Computed values

LaIr<sub>2</sub>Sb<sub>2</sub> (#129) by r²SCAN -> mean Bader basin volume (La) 22.0 Å³, mean Bader basin volume (Ir) 23.6 Å³, mean Bader basin volume (Sb) 20.2 Å³
Cu<sub>2</sub>(NH<sub>3</sub>)<sub>4</sub>SO<sub>4</sub> (#82) by r²SCAN+U -> volume 9.7 Å³/atom
PbRh<sub>3</sub>O<sub>6</sub> (#65) by r²SCAN -> magnetisation 0.030 T, spin polarisation at Fermi level -56 %
LiCr<sub>5</sub>Te<sub>8</sub> (#216) by r²SCAN+rVV10 -> volume 26.3 Å³/atom
YSc2S3 (P-3m1) by r²SCAN with the coupling to phonons -> Sommerfeld coefficient γ in r2SCAN 12.55 mJ/(mol K²)
Mg3SnSe4 (I-42m) by r²SCAN -> volume 29.0 Å³/atom
Zr3Mo5 (Im-3m) by HSE -> computed band gap 0.00 eV
MgCdP2O7 (C2) by r²SCAN -> electron mass (at 14° from [101]) 0.48 m_e, electron mass (along b) 0.51 m_e, electron mass (at 7° from [10−1]) 0.57 m_e
NaYSSe (#160) by HISS -> computed smallest direct gap 4.242 eV, hole mass (harmonic mean over directions) 0.554 m_e
HfZr<sub>2</sub>NiCu<sub>2</sub>In<sub>3</sub> (#38) by r²SCAN -> resistivity times mean free path along worst axis 50.0 ×10⁻¹⁶ Ω m²
Ga4PAs2Sb (I-4) by DFT-LDA -> electron effective mass 0.04 m_e
Cs2NaMnH6 (P-3m1), +3% biaxial strain in the (0001) plane, other dimensions held by GGA-PBEsol -> mean distance to the nearest neighbour 2.009 Å, shortest distance from Cs to its first shell of neighbours 3.046 Å, longest distance from Cs to its first shell of neighbours 3.215 Å
VW<sub>6</sub>Cr (#65) by r²SCAN -> nearest neighbours (V–W) 2.69 Å, nearest neighbours (W–Cr) 2.69 Å, nearest neighbours (W–W) 2.69 Å
MgZnO2 (R-3m) by r²SCAN -> gap slope with pressure 39.0 meV/GPa, computed gap slope with log volume -6.98 eV, computed least direct gap slope with log volume -7.54 eV, hydrostatic bulk modulus 179 GPa
tetragonal CsAgCl<sub>2</sub> by r²SCAN+rVV10 -> highest mode slope 14.4 cm-1/GPa, highest mode Gruneisen parameter 1.40, least Gruneisen parameter of modes from 50 cm-1 0.8, bulk modulus 23 GPa
HfPtAu<sub>2</sub> (#59) by r²SCAN -> electrons per atom (filled shells, Hf 5d) 3.0, band centre from the Fermi level (filled shells, Hf 5d) -3.47 eV, electrons per atom (filled shells, Pt 5d) 9.0, band centre from the Fermi level (filled shells, Pt 5d) -3.52 eV, electrons per atom (filled shells, Au 5d) 9.6, band centre from the Fermi level (filled shells, Au 5d) -5.10 eV